Computed values

## Ag3VF8 [C222]
r2SCAN results
calculated slope of the minimum direct gap vs. ln(V/V_0): 3.22 eV
d ln μ/d ln V of the magnetic moment μ: -2.97
hydrostatic bulk modulus: 15.4 GPa

## Ba2LaGaTe5 [P-1]
r²SCAN+rVV10 results
splitting of the top two valence bands: 0.15 eV

## PdSn [Pnma], (110) surface, slab thickness = 6.6 Å
PBEsol results
E_surf: 1.28 J/m2

## Ta2WRu2 [I4mm]
HSE06 results
calculated band gap: 0.00 eV

## Fe5O2F8 [P21/c]
r²SCAN+U results
CBM effective mass: 42.00 mₑ

## cubic Li2Se(111)/cubic HfO2(111) heterointerface
r²SCAN+rVV10 with HSE06 band edges results
valence band discontinuity ΔE_v (positive if higher in Li2Se): 3.07 eV
conduction band discontinuity ΔE_c (positive if higher in Li2Se): 1.32 eV

## MgPdCuIn [F-43m]
r2SCAN results
CIELAB lightness: 70
CIE a*: 37
yellowness (b*): -6
CIE 1976 a,b chroma: 38

## Ca3LaRh4 [R-3m]
MS2 results
volume per atom: 20.1 Å³/atom

## Ti4BeBi2 [I4/mcm]
r2SCAN results
remark: the magnetic order is undecided
largest local moment: 0.69 Bohr magnetons
μ_0M: 0.33 T
absolute DOS spin polarization at E_F: 0.00 %
energy of the lowest non-ferromagnetic order relative to the ferromagnetic state: 1 meV per magnetic atom

## MnTh2N4 [I4/mmm]
HSE06 results
calculated band gap: 0.56 eV

## AgZnGaS3 [Cm]
r2SCAN results
single-crystal elastic constant C44: 32.4 GPa
single-crystal elastic constant C55: 27.4 GPa
single-crystal elastic constant C66: 17.4 GPa
single-crystal elastic constant C15: 0.2 GPa
single-crystal elastic constant C25: -7.0 GPa
single-crystal elastic constant C35: 11.7 GPa

## Ca3Ag3Ga [C2/m]
r2SCAN results
Ca 3d projected DOS at the Fermi level (states/eV per Ca atom): 0.51
Ag 4d projected DOS at the Fermi level (states/eV per Ag atom): 0.047
Ga 4s projected DOS at the Fermi level (states/eV per Ga atom): 0.041
Ga 4p projected DOS at the Fermi level (states/eV per Ga atom): 1.19

## a-Ge33Se32Te35
r²SCAN+rVV10 results
remark: a learned potential made the glass
ion-clamped dielectric constant: 10.7
static permittivity ε_s: 16.6

## Ba2NpAmO6 [C2/m]
r²SCAN+U results
neptunium site moment: 1.99 Bohr magnetons
americium site moment: 5.21 Bohr magnetons

## Zr2Ru3In [P4/mmm], neutral Zr vacancy, 24-atom cell
r2SCAN results
average nearest-neighbor outward relaxation at the defect site: -0.017 angstrom
maximum host-atom displacement: 0.133 angstrom

## w-aluminum nitride, interstitial nitrogen
HSE06 results
ε(0/-1) − E_v: 2.71 eV
E_c − ε(0/-1): 2.89 eV
ε(-1/-3) − E_v: 5.01 eV
E_c − ε(-1/-3): 0.58 eV